Crystal, Symmetry, Functional, Remark, Result
orthorhombic Fe4Pt5Ni7, "Cmm2, No. 35", DFT (PBE), another spin order may be lower, magnetic moment 19.11 μB/formula unit
orthorhombic NOCl, "Pnma, No. 62", HSE06+D3, -, magnetic moment 0.00 μB per formula unit
KUSe3, Pnma, r²SCAN+rVV10, -, net moment 0.00 μB/formula unit
tetragonal Nb8CuCd, "P4mm, No. 99", DFT (r2SCAN), -, net magnetic moment 0.00 μB/formula unit
rhombohedral CaHf(BO3)2, "R-3, No. 148", PBE0, -, magnetic moment per formula unit 0.00 μB
tetragonal Co2FeRuS5, "I-4, No. 82", r²SCAN+rVV10, -, net magnetic moment 0.00 μB/formula unit
tetragonal CdAl30SiSb32, "P-42m, No. 111", r²SCAN+rVV10, -, total spin moment 0.00 μB per formula unit
monoclinic CrRuO5, "C2/c, No. 15", r²SCAN+rVV10, -, magnetic moment per formula unit 0.00 μB
orthorhombic Cr3C2, "Pnma, No. 62", revPBE+D3, -, total magnetic moment per formula unit 0.00 μB
LiLa2ScS5, Cmc21, DFT (PBE), -, magnetic moment per formula unit 0.00 μB
orthorhombic Li2AgVO4, "Pmn2_1, No. 31", DFT (r2SCAN), -, M_tot 0.01 μB per formula unit
Li5Ag4Sb3, P31m, DFT (r2SCAN), -, total spin moment 0.00 μB per formula unit
SrSnO2, Pc, DFT (r2SCAN), -, net magnetic moment 0.00 μB/formula unit
HfS3, P21/m, r²SCAN+rVV10, -, net magnetic moment 0.00 μB/formula unit
trigonal AgNi3Cu2, "P-3m1, No. 164", DFT (r2SCAN), another spin order may be lower, net moment 1.49 μB/formula unit
tetragonal LiFeI4, "I-4, No. 82", PBEsol+U, not the ground state, total magnetic moment per formula unit 5.00 μB
cubic TiW, "Fd-3m, No. 227", DFT (PBEsol), -, total spin moment 0.00 μB per formula unit
monoclinic Cd2PtPuO6, "C2/m, No. 12", r²SCAN+U, -, total spin moment per formula unit 2.0 μB
1:2 ordered perovskite Ba3NiNb2O9, -, hybrid DFT (HSE06), other calculations of this phase find no net moment, magnetic moment 2.00 μB/formula unit
rhombohedral Bi2SbTe, "R-3m, No. 166", DFT (r2SCAN), -, net moment per formula unit 0.00 μB
orthorhombic NaSr4SnSe2S2, "Pmmn, No. 59", DFT (r2SCAN), -, net moment per formula unit 0.00 μB
cubic NiBi3, "Im-3, No. 204", r²SCAN+rVV10, -, net moment per formula unit 0.00 μB
cubic AlN, "F-43m, No. 216", DFT (r2SCAN), -, net magnetic moment 0.00 μB/formula unit
rhombohedral Sc3NbCo8, "R3m, No. 160", DFT (r2SCAN), -, magnetic moment 8.34 μB per formula unit